Computed values

We ran r²SCAN with HSE06 band edges on a Cd/Cd2SeTe(001) Schottky junction (remark: this method failed a lab check: a barrier's change between two contacts on one III–V crystal; this method failed a lab check: a barrier's change between two nitrides or other such compounds on Si or Ge) and found that its Schottky barrier to the valence band is 1.23 eV. We ran DFT (r2SCAN) on ZnHf2S4 [P-4m2] and found that its ΔEf is -1.5 eV/atom. When GaSb(110) (F-43m) covered by Ti5Te4(100) (I4/m) is calculated with r²SCAN+rVV10, the shortest distance across the interface is 2.73 angstrom and the potential step due to the interface dipole is -0.71 eV. We ran PET-OMat-S (machine-learned potential) on TaZrCN [Pmm2] and found that its lowest zone-centre optic mode frequency (negative when imaginary) is 135.4 cm⁻¹. We ran DFT (r2SCAN) on a (1 0 0)-oriented La2RhAu surface [Amm2] (terminated by LaAu over LaRh and, on the other side, terminated by LaRh over LaAu) and found that its γ_avg is 0.94 J/m^2 and its azimuthally averaged mean surface stress (tensile > 0) is 0.4 N/m. We ran hybrid DFT (HSE06) on HgGaBr [P3m1] and found that its calculated minimum direct band gap is 1.64 eV and its calculated Eg (with SOC) is 0.00 eV. When a phosphorus-site vacancy in wurtzite boron phosphide [P63mc] (in the growth that favours it most) is calculated with r²SCAN with HSE06 band edges, the formation energy in the +1 charge state with the Fermi level at the valence band maximum is 4.25 eV, the formation energy in the 0 charge state with the Fermi level at the valence band maximum is 4.87 eV, the formation energy in the -1 charge state with the Fermi level at the valence band maximum is 5.19 eV, the formation energy in the -2 charge state with the Fermi level at the valence band maximum is 6.31 eV and the formation energy in the -3 charge state with the Fermi level at the valence band maximum is 8.25 eV. When a random alloy of La0.5Y0.5NbO4 [C2/c] is calculated with hybrid DFT (HSE06), the calculated Eg (with SOC) is 5.28 eV, the calculated minimum direct band gap is 5.37 eV and the calculated bowing parameter b of the energy gap is 0.12 eV.